With r2SCAN, we obtain for MgGa (Pmma) a cell volume V of 74.32 Å³ and a number of atoms in the cell of 4.

With r2SCAN, we obtain for As1 In1 P1 Pd5 Y1 (No. 99) a volume of the unit cell of 151.0 Å³ and a number of formula units Z of 1.

Calculations on matlockite-type BaClF (No. 129) with LAK yield a unit cell volume (Z = 2) of 142.8 Å³ and a volume per atom of 23.80 Å³.

Calculations on Cd1 Cl2 H2 Mg1 O2 (No. 156) with PBEsol yield a volume of the unit cell of 110.2 Å³ and a number of formula units Z of 1.